Computed values

formula; symmetry; theory; result
monoclinic SrMg(SO4)2; #12; GGA-PBE; "volume of the conventional unit cell 328.8 Å³; number of formula units Z 2; volume per atom 13.70 Å³"
monoclinic In3Al3P5Sb; #8; GGA-PBEsol; volume of the conventional unit cell (Z = 2) 578.9 Å³
orthorhombic Cu4In3Sb; #65; GGA-PBEsol; volume of the conventional unit cell (16 atoms) 299.9 Å³
tetragonal Ti3Si; #139; GGA-PBEsol; "volume of the conventional unit cell 121.8 Å³; number of atoms in the cell 8"
tetragonal Al4GeSb2Te; #121; MS0; "volume of the conventional unit cell 453.2 Å³; number of atoms in the cell 16"
LaCr2As3; P63/mmc; r2SCAN+rVV10; volume of the conventional unit cell (12 atoms) 241.7 Å³
hexagonal InTe; #187; DFT-LDA; volume of the conventional unit cell (8 atoms) 266.6 Å³
cubic HfZr3CN3; #221; DFT-LDA; "volume of the conventional unit cell 92.94 Å³; number of atoms in the cell 8; volume per atom 11.62 Å³"
trigonal VSiC2; #156; MACE-MPA-0 (machine-learned potential); volume of the conventional unit cell (Z = 3) 132.6 Å³
tetragonal HfZrRu2P2; #115; SCAN+rVV10; "volume of the conventional unit cell (6 atoms) 103.8 Å³; volume per atom 17.31 Å³"
thortveitite-type Sc2Ge2O7; -; r²SCAN; "volume of the conventional unit cell 274.3 Å³; number of atoms in the cell 22"
monoclinic Rb3NdAc2O6; #12; r²SCAN; "volume of the conventional unit cell (Z = 2) 492.7 Å³; volume per atom 20.53 Å³"
hexagonal InScSe3; #194; GGA-PBEsol; "volume of the conventional unit cell 262.3 Å³; number of formula units Z 2"
TiMoRuPt; Ama2; GGA-PBEsol; "volume of the conventional unit cell 236.6 Å³; number of formula units Z 4"
triclinic AgV2(P2O7)2; #2; r2SCAN+U; "volume of the conventional unit cell 256.4 Å³; number of atoms in the cell 21"
orthorhombic CaRu2C2; #70; r²SCAN; "volume of the conventional unit cell (Z = 8) 537.6 Å³; volume per atom 13.44 Å³"
tetragonal SrBeTiPb2; #129; GGA-PBE; "volume of the conventional unit cell 247.3 Å³; number of atoms in the cell 10"
hexagonal LiBeAs; #186; AM05; "volume of the conventional unit cell 79.34 Å³; number of formula units Z 2"
cubic CsCaAlF6; #216; r2SCAN0; "volume of the conventional unit cell (36 atoms) 564.5 Å³; volume per atom 15.68 Å³"
YZnSi; I41md; GGA-PBEsol; "volume of the conventional unit cell (12 atoms) 228.9 Å³; volume per atom 19.07 Å³"
orthorhombic CoNi2Si6; #71; r²SCAN; "volume of the conventional unit cell 228.3 Å³; number of atoms in the cell 18"
tetragonal AgGaS2; -; r²SCAN; "volume of the conventional unit cell 344.3 Å³; number of formula units Z 4"
orthorhombic NaNiO2; #59; CHGNet 0.3.0 (machine-learned potential); "volume of the conventional unit cell 82.73 Å³; number of atoms in the cell 8"
rock-salt ZnS; Fm-3m; DFT-LDA; volume of the conventional unit cell (8 atoms) 122.5 Å³
orthorhombic PaCoB4; #65; GGA-PBE; "volume of the conventional unit cell 234.5 Å³; number of formula units Z 4"
rhombohedral BiSbSeTe2; #160; r2SCAN+D3(BJ); volume of the conventional unit cell (hexagonal axes, 15 atoms) 477.5 Å³
trigonal LiThCu2P2; #164; r²SCAN; "volume of the conventional unit cell 96.84 Å³; number of formula units Z 1; volume per atom 16.14 Å³"
rhombohedral GaAl7; #166; PET-OMAD-S (machine-learned potential); "volume of the conventional unit cell (hexagonal axes) 390.8 Å³; number of formula units Z 3"
hexagonal Yb3Si5; #189; r2SCAN+rVV10; volume of the conventional unit cell (8 atoms) 154.1 Å³
tetragonal ZnMg; #123; GGA-PBE; "volume of the conventional unit cell (2 atoms) 35.95 Å³; volume per atom 17.98 Å³"
orthorhombic Sr2Cu2SiGe3; #38; optB88-vdW; "volume of the conventional unit cell 341.8 Å³; number of formula units Z 2"
double perovskite Cs2AgInBr6; -; DFT-LDA; "volume of the conventional unit cell (40 atoms) 1237 Å³; volume per atom 30.92 Å³"